Simulation summary

NiTa4S8 (P-3m1)
functional: r2SCAN+rVV10
total magnetic moment per formula unit: 0.00 μB

ZnSb2 (P43212)
functional: HSE
total spin moment per formula unit: 0.00 μB

Pd3Rh2 (R-3m)
functional: r²SCAN
remark: the magnetic order is undecided
net moment: 0.63 μB/formula unit

pyrite-type iridium oxide
functional: r²SCAN
net moment: 0.6 μB/formula unit